First-principles data

Compound; Space group; Theory; Result
Ti2VO4; P-1; r²SCAN+U; volume of the unit cell (14 atoms) 161.8 Å³
Hf2Ti3CN4; R-3m; DFT-PBEsol; "volume of the unit cell (hexagonal axes) 309.6 Å³; number of atoms in the cell 30; volume per atom 10.32 Å³"
CaZrCo2; P4/mmm; PET-OMat-S (machine-learned potential); "volume of the unit cell 70.77 Å³; number of formula units Z 1"
As2 In3; R-3m; DFT-PBEsol; volume of the unit cell (hexagonal axes, Z = 3) 356.5 Å³